Simulation summary

* AgMg2GaTe4 (I-42m): strained cells' levels (r2SCAN, without spin-orbit coupling) hole deformation potential Ξh 0.8 eV
* CdTe₂ (Pa-3, cubic), temperature: 600, bands: hse06, carriers: holes, doping: 19: strained cells' levels (r2SCAN, without spin-orbit coupling) hole deformation potential Ξh 2.7 eV